At the HSE06 with spin–orbit coupling level, electrons in AgZnRhF6 [P-31c] (remark: The electrons are so heavy that they may hop rather than move in bands, which the calculation assumes) shows a Seebeck coefficient at 300 K (doping 1e+18 per cm³) of -779 μV/K, a Seebeck coefficient at 300 K (doping 1e+19 per cm³) of -581 μV/K, a Seebeck coefficient at 300 K (doping 1e+20 per cm³) of -383 μV/K and a Seebeck coefficient at 300 K (doping 1e+21 per cm³) of -187 μV/K.